Calculated properties

| Formula | Space group | Case | Theory | Remark | Result |
|---|---|---|---|---|---|
| Cs2CaGeCl6 | Fm-3m | - | r²SCAN+rVV10 | - | mass per unit volume 3.26 g/cm3; energy above the convex hull of competing phases 30 meV/atom; cohesive energy (E_coh) 3.69 eV atom⁻¹ |
| Sr3In4Ge4 | Immm | - | r²SCAN | - | reflectivity for light of wavelength 450 nm 58 %; reflectivity for light of wavelength 550 nm 59 %; reflectivity for light of wavelength 633 nm 59 %; reflectivity for light of wavelength 650 nm 59 % |
| LiBaBS3 | P21/c | - | r²SCAN | - | energy offset between the first and second valence bands 0.09 eV |
| Sc2Pd2Ag | P4/mbm | neutral Sc-on-Ag antisite, vs. pure elements, 30 atoms/cell | BEEF-vdW | doubtful: it includes the strain energy of another functional's geometry | energy of formation -0.22 eV |
| Na2Mg(CO3)2 | R-3 | - | revTPSS | - | enthalpy of formation -1.87 eV atom⁻¹ |
| BaPbMnS3 | Cmcm | - | r²SCAN+rVV10 shifted to the HSE06 gap | - | computed E_onset − Eg 0.09 eV; lowest photon energy with direct absorption coefficient α_dir ≥ 10 μm⁻¹ 3.26 eV; linear absorption coefficient (direct transitions, 589 nm) 0.00 per μm; theoretical maximum power conversion efficiency of a 0.5 μm thick solar cell from direct absorption 12.6 % |
| Mo4Pt5Pd | P4/mmm | - | GGA-PBEsol | - | compression modulus 285 GPa |
| Fe2TiO5 | Cmcm | - | HSE | - | size of the largest magnetic moment inside any iron atomic sphere 3.95 μB |
| β-cerium disulfide | - | - | r²SCAN | - | reflectivity for light of wavelength 450 nm 30 %; reflectivity for light of wavelength 550 nm 30 %; reflectivity for light of wavelength 633 nm 27 %; reflectivity for light of wavelength 650 nm 27 % |
| P63/mmc Os(10-10) on an Im-3m W(110) substrate | - | - | r²SCAN+rVV10 | - | work of separation W_sep 6.50 J/m^2; shortest distance across the interface 2.41 Å; contact potential difference (CPD) 0.115 eV |
| Mg2FeF6 | P42/mnm | at 600 K | r²SCAN+U | - | lattice thermal conductivity κL of an individual 100 nm crystallite along the a axis 4.2 W m-1 K-1; b-axis lattice thermal conductivity of a single 100 nm grain 4.2 W m-1 K-1; intragranular κ_lat along the c axis (grain size 100 nm) 4.8 W m-1 K-1 |
| (010) HfVO4 surface | C2/m | top layer HfVO4, then HfVO4 | r²SCAN+U | - | vertical relaxation of surface hafnium (negative towards the centre of the slab) -0.05 Å; vertical relaxation of surface vanadium (negative towards the centre of the slab) -0.12 Å |
| InGa3TiSb5 | R3m | cell parameters taken from InGa3AlSb5 | WC | - | DOS near EF (about ±0.2 eV) 0.404 states/eV per atom; spin polarization around the Fermi energy 94.08 %; maximum atom-resolved spin moment 1.013 μB |
| PbLu2Br2 | R-3m | - | r²SCAN+rVV10 shifted to the HSE06 gap | - | no(589 nm) 1.37; refractive index along the c axis at 589 nm 3.58 |
| Sr2Ca2NiCo3 | Pmm2 | 1 + 1 superlattice | MACE-MPA-0 (machine-learned potential) | - | enthalpy of formation 0.15 eV atom⁻¹ |
| (11-22) SrAlSi surface | P-6m2 | - | r²SCAN | - | surface energy per unit area 0.84 J/m^2 |